First-principles data

CaMg2CdTe3Se (C2/m) by HSE06 → conventional cell volume (Z = 2) 432.1 Å³
La4BiO4(SO4)(OH)S2 (Cc) by r²SCAN → conventional cell volume 1258 Å³, number of atoms in the cell 72
K2Zr(PO4)2 (P-3) by r²SCAN → conventional cell volume 209.7 Å³, number of formula units Z 1, volume per atom 16.13 Å³
Bi2O3 (Ia-3) by r2SCAN+rVV10 → conventional cell volume 1358 Å³, number of formula units Z 16, volume per atom 16.98 Å³
SrAl2Si2 (P-3m1) by PBEsol → conventional cell volume (Z = 1) 110.6 Å³
CrTiN (P4/nmm) by r²SCAN → conventional cell volume (Z = 2) 64.38 Å³, volume per atom 10.73 Å³
Ga4Al2As5Sb (P3m1) by HSE06 → conventional cell volume (Z = 1) 287.6 Å³
InSn2TaO8 (C2/m) by r²SCAN → conventional cell volume (24 atoms) 292.8 Å³
K6GaP5 (Pmmn) by r2SCAN+rVV10 → conventional cell volume 687.6 Å³, number of atoms in the cell 24, volume per atom 28.65 Å³
BaSrZr2O6 (P4/mmm) by PBE → conventional cell volume 150.1 Å³, number of atoms in the cell 10, volume per atom 15.01 Å³
HfPtS4 (P3m1) by r2SCAN+D3(BJ) → conventional cell volume 125.1 Å³, number of atoms in the cell 6, volume per atom 20.85 Å³
SnGe2Si21 (Cm) by GFN1-xTB (tight binding) → conventional cell volume 1081 Å³, number of atoms in the cell 48
NbCo2 (Fd-3m) by revTPSS → conventional cell volume 296.7 Å³, number of formula units Z 8
MgAu2Se4 (I4_1/a) by PBEsol → conventional cell volume 606.3 Å³, number of atoms in the cell 28
LaAuBi2 (P4/nmm) by PBE → conventional cell volume 227.6 Å³, number of atoms in the cell 8
Al2Cu (C2/m) by r2SCAN+SOC → conventional cell volume 171.0 Å³, number of formula units Z 4
Pb6PAs3 (R-3m) by PET-MAD-S 1.6 (machine-learned potential) → conventional cell volume (hexagonal axes) 997.4 Å³, number of formula units Z 3
IrAg3N (Pm-3m) by PBE → conventional cell volume (5 atoms) 78.11 Å³, volume per atom 15.62 Å³
Ti3Mo5N8 (Pmm2) by PET-MAD-S 1.6 (machine-learned potential) → conventional cell volume (16 atoms) 158.9 Å³
Sn2SbAs (R-3m) by r2SCAN+rVV10 → conventional cell volume (hexagonal axes) 639.6 Å³, number of formula units Z 6
In4SSe5 (C2/m) by r²SCAN → conventional cell volume (20 atoms) 514.1 Å³
BiSbSi2Se6 (R3) by rev-vdW-DF2 → conventional cell volume (hexagonal axes) 807.3 Å³, number of formula units Z 3, volume per atom 26.91 Å³
NaRuO3 (R-3c) by SevenNet-l3i5 (machine-learned potential) (remark: not the ground state) → conventional cell volume (hexagonal axes) 334.8 Å³, number of atoms in the cell 30
WTaNbMo3 (Cmm2) by PBEsol → conventional cell volume 193.5 Å³, number of formula units Z 2, volume per atom 16.13 Å³
chalcopyrite InAlAs2 (I-42d) by r2SCAN+rVV10 → conventional cell volume (16 atoms) 403.0 Å³
Y7Ni4ScF32 (Cm) by r2SCAN+U → conventional cell volume 1126 Å³, number of formula units Z 2, volume per atom 12.79 Å³
NiAs-type PtBi (P6_3/mmc) by PET-OMat-S (machine-learned potential) → conventional cell volume 95.21 Å³, number of atoms in the cell 4
ZnGa2S4 (P-42m) by PET-OMAD-S+D3(BJ) (machine-learned potential) → conventional cell volume 136.4 Å³, number of atoms in the cell 7
FrPtF6 (R-3m) by HSE06 (remark: doubtful: the cell isn't fully relaxed) → conventional cell volume (hexagonal axes, Z = 3) 492.7 Å³, volume per atom 20.53 Å³
CaAg3Fe4O12 (Im-3) by r²SCAN → conventional cell volume (Z = 2) 408.8 Å³
CaSc2O4 (Fd-3m) by r²SCAN → conventional cell volume 745.4 Å³, number of formula units Z 8, volume per atom 13.31 Å³
HfWZr2S8 (C2/m) by PBE → conventional cell volume (Z = 2) 530.6 Å³